DFT results

r2SCAN meta-GGA gives IrLi (#194) an E_form of -0.3 eV atom⁻¹. r2SCAN meta-GGA gives As2PRu3Zr3 (#189) an E_form of -1.0 eV atom⁻¹. r2SCAN meta-GGA predicts that AlPt2Sc2 (#127) has an E_form of -1.1 eV atom⁻¹. r2SCAN meta-GGA predicts that N2NiTa2 (#139) has an E_form of -0.9 eV atom⁻¹. r2SCAN meta-GGA predicts that Hf3O8Rb4 (#166) has an E_form of -2.7 eV atom⁻¹. r2SCAN meta-GGA predicts that Cr2GdGeSi (#107) has an E_form of -0.5 eV atom⁻¹. r2SCAN meta-GGA gives Cl9Cu3Mo2 (#8) an E_form of -0.9 eV atom⁻¹. PET-MAD-S 1.6 (machine-learned potential) gives zinc-blende CuCl (F-43m) an E_form of -0.6 eV atom⁻¹. As measured, it has a formation enthalpy of -137 kJ/mol (298 K). PET-OMAD-S (machine-learned potential) predicts that B2Ru (#70) has an E_form of -0.2 eV atom⁻¹. r2SCAN meta-GGA gives Li17Si6Sr6 (#225) an E_form of -0.3 eV atom⁻¹. r2SCAN meta-GGA predicts that CsO2Y (#186) has an E_form of -2.9 eV atom⁻¹. r2SCAN meta-GGA gives C48HgNa6 (#164) an E_form of 0.0 eV atom⁻¹. r2SCAN meta-GGA gives B4CeRh4 (#137) an E_form of -0.6 eV atom⁻¹. r2SCAN+rVV10 predicts that NaAlSiTe4 (I-4) has an E_form of -0.5 eV atom⁻¹. r2SCAN meta-GGA predicts that Li7Si2Sr3 (#164) has an E_form of -0.2 eV atom⁻¹. r2SCAN meta-GGA predicts that CaCeIr3Li (#160) has an E_form of -0.5 eV atom⁻¹. r2SCAN+rVV10 gives NaPtSi (Pnma) an E_form of -0.6 eV atom⁻¹. HSEsol predicts that BrCl2La2 (#164) has an E_form of -2.0 eV atom⁻¹. WC predicts that Hf4CN3 (Pm-3m) has an E_form of -1.9 eV atom⁻¹. GGA-PBEsol predicts that Ag2InMg2 (#160) has an E_form of -0.2 eV atom⁻¹. r2SCAN+rVV10 gives H3NaS2 (#12) an E_form of -0.4 eV atom⁻¹. optB88-vdW predicts that C3TaZr2 (#139) (remark: doubtful: it includes the strain energy of another functional's geometry) has an E_form of -1.0 eV atom⁻¹. GGA-PBE predicts that Br6Cs3Sb (#225) has an E_form of -1.3 eV atom⁻¹. r2SCAN meta-GGA predicts that FLaO3Ti (#62) has an E_form of -3.8 eV atom⁻¹.